Computed values

Formula  Space group  Method  Remark  Result
TcPt3B  No. 156  r²SCAN  -  unit-cell volume (5 atoms) 67.25 Å³
ordered Hf0.5Ti0.5N  No. 123  LAK  -  unit-cell volume 43.51 Å³; number of atoms in the cell 4; volume per atom 10.88 Å³
Ca4PSbI2  C2/m  GGA-PBE  -  unit-cell volume (Z = 2) 524.1 Å³; volume per atom 32.76 Å³
InGaAsSb  No. 6  GGA-PBE  -  unit-cell volume 238.2 Å³; number of formula units Z 2; volume per atom 29.77 Å³
Ba8SrZn7As8F8  No. 119  r2SCANh  -  unit-cell volume 1434 Å³; number of formula units Z 2
Mg3Pd  P63/mmc  r²SCAN  -  unit-cell volume (Z = 2) 155.2 Å³
Sc3Ru2Cu  No. 65  r2SCAN+rVV10  -  unit-cell volume 195.4 Å³; number of formula units Z 2
BaFeO3  C2/m  r2SCAN+U  -  unit-cell volume 270.8 Å³; number of formula units Z 4
W5Mo  No. 65  PET-OMat-S (machine-learned potential)  -  unit-cell volume 193.3 Å³; number of formula units Z 2
MgZr  Pm-3m  r²SCAN  -  unit-cell volume 43.60 Å³; number of atoms in the cell 2
InGa5As3Sb3  No. 156  GGA-PBEsol  -  unit-cell volume (Z = 1) 318.4 Å³
thortveitite (Sc2Si2O7)  C2/m  PET-MAD-S 1.6 (machine-learned potential)  -  unit-cell volume (22 atoms) 253.4 Å³; volume per atom 11.52 Å³
B3N2As  No. 156  GFN1-xTB (tight binding)  -  unit-cell volume 50.23 Å³; number of formula units Z 1; volume per atom 8.371 Å³
In2S3  Cm  HSE  -  unit-cell volume 621.0 Å³; number of formula units Z 4
double perovskite Sr2YTaO6  -  HSEsol  -  unit-cell volume (20 atoms) 274.0 Å³
Te2O3F2  P-1  HSE06+D3  -  unit-cell volume (14 atoms) 199.8 Å³; volume per atom 14.27 Å³
Rb6SbPTe8  No. 38  r²SCAN  -  unit-cell volume (32 atoms) 1381 Å³
YCuSn  No. 186  r²SCAN  -  unit-cell volume 129.0 Å³; number of atoms in the cell 6
CdSb  No. 61  r2SCAN+rVV10  -  unit-cell volume 461.3 Å³; number of atoms in the cell 16
Ga5AsN6  Cmc21  r2SCAN+rVV10  -  unit-cell volume (Z = 4) 583.2 Å³; volume per atom 12.15 Å³
Sc2Ru3Ir  No. 194  r²SCAN  -  unit-cell volume 194.4 Å³; number of formula units Z 2; volume per atom 16.20 Å³
B1 LiCl  -  revPBE+D3(BJ)  -  unit-cell volume (Z = 4) 124.8 Å³
hexagonal TaB2  -  GGA-PBEsol  -  unit-cell volume (3 atoms) 27.15 Å³
MgHg4STe4  I-4m2  HSE  -  unit-cell volume 660.0 Å³; number of formula units Z 2
TiNbO4  No. 12  r2SCAN+U  -  unit-cell volume (Z = 4) 266.6 Å³
CuZn2Al  No. 119  rVV10  -  unit-cell volume 116.2 Å³; number of atoms in the cell 8
Ca3AlSb3  No. 62  r2SCAN+rVV10  -  unit-cell volume (28 atoms) 820.1 Å³; volume per atom 29.29 Å³
PbSnPF  No. 38  rev-vdW-DF2  -  unit-cell volume (8 atoms) 185.9 Å³
TiCo2Al  No. 123  PET-OMat-S (machine-learned potential)  -  unit-cell volume 49.85 Å³; number of atoms in the cell 4; volume per atom 12.46 Å³
Kr  No. 229  HSE06+D3  doubtful: two programs disagree under rVV10  unit-cell volume 110.7 Å³; number of atoms in the cell 2; volume per atom 55.36 Å³
CaICl  C2/m  LDA  -  unit-cell volume (Z = 8) 762.1 Å³
Ag2GeF6  No. 150  HSE  -  unit-cell volume 431.7 Å³; number of atoms in the cell 27